At the optB86b-vdW level, monoclinic ScSbS3 (space group P2_1/m) shows a volume of the conventional unit cell of 231.4 Å³, a number of formula units Z of 2 and a volume per atom of 23.14 Å³. According to PBEsol, rhombohedral LiSbO3 (space group R-3c) has a volume of the conventional unit cell (hexagonal axes, 30 atoms) of 313.8 Å³. According to r²SCAN, Heusler TiFe2Sn (space group Fm-3m) has a volume of the conventional unit cell (Z = 4) of 214.9 Å³. At the PBE level, monoclinic Li2ZrS3 (space group C2/m) shows a volume of the conventional unit cell of 435.6 Å³ and a number of formula units Z of 4. At the r²SCAN level, orthorhombic NbWSi4 (space group Cmmm) shows a volume of the conventional unit cell of 167.7 Å³ and a number of formula units Z of 2. According to PBEsol, Al2B2Sb3P (space group Fmm2) has a volume of the conventional unit cell of 674.7 Å³, a number of atoms in the cell of 32 and a volume per atom of 21.09 Å³. At the PET-OMat-S (machine-learned potential) level, B2 ZrCo shows a volume of the conventional unit cell of 32.56 Å³ and a number of atoms in the cell of 2. According to PBEsol, orthorhombic RuFeO3 (space group Amm2) (remark: not the ground state) has a volume of the conventional unit cell (10 atoms) of 114.7 Å³. According to r²SCAN, CaY5Ru4 (space group P4/mmm) has a volume of the conventional unit cell of 229.9 Å³ and a number of formula units Z of 1. According to r2SCAN+D3(BJ), ScAgTe2 (space group R3m) has a volume of the conventional unit cell (hexagonal axes) of 344.2 Å³ and a number of formula units Z of 3. At the r²SCAN level, monoclinic Zn3Mg3Se5Te (space group C2/m) shows a volume of the conventional unit cell of 499.0 Å³ and a number of formula units Z of 2. At the LDA level, trigonal Ti3NbAl2C2 (space group P3m1) shows a volume of the conventional unit cell of 107.7 Å³ and a number of formula units Z of 1.